r2SCAN predicts that rhombohedral KNi2Se3 in R-3m, #166 has an average Bader volume per K atom of 22.4 Å³, an average Bader volume per Ni atom of 13.4 Å³ and an average Bader volume per Se atom of 29.5 Å³.
r2SCAN+U gives monoclinic BaMo2(P2O7)2 in C2/c, #15 an average Bader volume per Ba atom of 24.7 Å³, an average Bader volume per Mo atom of 12.8 Å³, an average Bader volume per P atom of 2.8 Å³ and an average Bader volume per O atom of 15.5 Å³.
r2SCAN predicts that orthorhombic Ta3Al5 in Cmmm, #65 has an average Bader volume per Ta atom of 21.2 Å³ and an average Bader volume per Al atom of 13.2 Å³.
r2SCAN gives MnPd2Te2 in Ibam an average Bader volume per Mn atom of 12.0 Å³, an average Bader volume per Pd atom of 19.4 Å³ and an average Bader volume per Te atom of 26.4 Å³.
r2SCAN gives tetragonal RbKPdH2 in I4mm, #107 an average Bader volume per Rb atom of 28.9 Å³, an average Bader volume per K atom of 23.3 Å³, an average Bader volume per Pd atom of 31.6 Å³ and an average Bader volume per H atom of 13.5 Å³.
r2SCAN predicts that Na2VPN4 in I-4 has an average Bader volume per Na atom of 8.9 Å³, an average Bader volume per V atom of 8.0 Å³, an average Bader volume per P atom of 3.6 Å³ and an average Bader volume per N atom of 17.4 Å³.
r2SCAN predicts that orthorhombic MgZnSnO4 in Imma, #74 has an average Bader volume per Mg atom of 4.5 Å³, an average Bader volume per Zn atom of 11.2 Å³, an average Bader volume per Sn atom of 9.8 Å³ and an average Bader volume per O atom of 13.7 Å³.
r2SCAN+U+rVV10 gives GaVI4 in P2/m an average Bader volume per Ga atom of 17.2 Å³, an average Bader volume per V atom of 13.1 Å³ and an average Bader volume per I atom of 42.4 Å³.
r2SCAN+rVV10 predicts that monoclinic TlUSe2Cl in P21/m, #11 has an average Bader volume per Tl atom of 31.3 Å³, an average Bader volume per U atom of 20.6 Å³, an average Bader volume per Se atom of 33.9 Å³ and an average Bader volume per Cl atom of 33.8 Å³.
r2SCAN gives hexagonal Y2Co12P7 in P-6, #174 an average Bader volume per Y atom of 13.0 Å³, an average Bader volume per Co atom of 10.4 Å³ and an average Bader volume per P atom of 14.0 Å³.
r2SCAN predicts that monoclinic Sc6GaAl3 in P21/m, #11 has an average Bader volume per Sc atom of 13.7 Å³, an average Bader volume per Ga atom of 30.7 Å³ and an average Bader volume per Al atom of 29.9 Å³.
r2SCAN+rVV10 gives triclinic LiTl2CmCl6 in P-1, #2 an average Bader volume per Li atom of 3.6 Å³, an average Bader volume per Tl atom of 31.9 Å³, an average QTAIM atomic volume of Cm of 18.6 Å³ and an average Bader volume per Cl atom of 30.4 Å³.
r2SCAN predicts that Sc6Co2Al in Immm has an average Bader volume per Sc atom of 14.4 Å³, an average Bader volume per Co atom of 27.0 Å³ and an average Bader volume per Al atom of 35.7 Å³.
r2SCAN+U gives K4CuZn3F12 in I4/mmm an average Bader volume per K atom of 17.6 Å³, an average Bader volume per Cu atom of 8.5 Å³, an average Bader volume per Zn atom of 8.3 Å³ and an average Bader volume per F atom of 13.4 Å³.
r2SCAN predicts that orthorhombic Sc2CoNiIn4 in Amm2, #38 has an average Bader volume per Sc atom of 12.7 Å³, an average Bader volume per Co atom of 17.8 Å³, an average Bader volume per Ni atom of 17.7 Å³ and an average Bader volume per In atom of 22.8 Å³.
r2SCAN+rVV10 predicts that monoclinic NaYCl4 in P2/c, #13 has an average Bader volume per Na atom of 9.2 Å³, an average Bader volume per Y atom of 14.1 Å³ and an average Bader volume per Cl atom of 33.9 Å³.
r2SCAN predicts that orthorhombic CuZrTiSe4 in Imma, #74 has an average Bader volume per Cu atom of 15.1 Å³, an average Bader volume per Zr atom of 13.6 Å³, an average Bader volume per Ti atom of 10.6 Å³ and an average Bader volume per Se atom of 29.0 Å³.
r2SCAN gives tetragonal YPuO2Te in I4mm, #107 an average Bader volume per Y atom of 14.1 Å³, an average Bader volume per Pu atom of 19.6 Å³, an average Bader volume per O atom of 12.9 Å³ and an average Bader volume per Te atom of 39.9 Å³.
r2SCAN predicts that trigonal Bi2ZnO6 in P-31m, #162 has an average Bader volume per Bi atom of 12.7 Å³, an average Bader volume per Zn atom of 9.6 Å³ and an average Bader volume per O atom of 13.3 Å³.
r2SCAN predicts that hexagonal Li6BeO4 in P63mc, #186 has an average Bader volume per Li atom of 2.9 Å³, an average Bader volume per Be atom of 1.3 Å³ and an average Bader volume per O atom of 16.2 Å³.
r2SCAN gives La3RuRh in P21/c an average Bader volume per La atom of 26.3 Å³, an average Bader volume per Ru atom of 27.8 Å³ and an average Bader volume per Rh atom of 30.7 Å³.
r2SCAN+rVV10 gives Tl3BBr6 in Cmc21 an average Bader volume per Tl atom of 33.4 Å³, an average Bader volume per B atom of 4.5 Å³ and an average Bader volume per Br atom of 37.9 Å³.
r2SCAN gives tetragonal MgRhAs in P4/nmm, #129 an average Bader volume per Mg atom of 6.1 Å³, an average Bader volume per Rh atom of 18.5 Å³ and an average Bader volume per As atom of 26.0 Å³.
r2SCAN gives hexagonal Hf4ZnC3 in P63/mmc, #194 an average Bader volume per Hf atom of 12.5 Å³, an average Bader volume per Zn atom of 23.7 Å³ and an average Bader volume per C atom of 13.9 Å³.